## InSiSe3 [C2/m], (20-1) surface, ending in Se over Se and In, from the bulk band edges
r2SCAN+rVV10 results
surface ionization potential (IP): 5.4 eV

## monazite-type LaAsO4 [P21/c]
r2SCAN meta-GGA results
rms displacement u_rms of O along [100] at T = 298 K: 0.096 angstrom
root mean square displacement (RMSD) of O along the crystallographic b axis at 298 K: 0.105 angstrom
O c-axis RMS displacement at 298 K: 0.098 angstrom